{"formula": "monoclinic germanium phosphide", "case": "temp. 300 K", "xc": "r2SCAN+rVV10", "median speed (heat carriers along the worst direction) [km/s]": 0.85, "median lifetime (heat carriers along the worst direction) [ps]": 53}
{"formula": "CdₓSr₁₋ₓCN₂ (x = 0.233)", "sg": "R3̄m", "case": "substitutionally disordered alloy", "xc": "r2SCAN meta-GGA", "energy of formation [eV/atom]": -0.75}
{"formula": "I4/mmm NbPd3(001) on Fm-3m KH(100)", "xc": "r2SCAN+rVV10", "shortest distance across [Å]": 2.01, "interface dipole [eV]": 4.72}
{"formula": "1L-ZnPS₃/1L-phosphorene", "xc": "r2SCAN+rVV10 with HSE06 band edges", "electron barrier from the lower sheet into the upper [eV]": 0.499}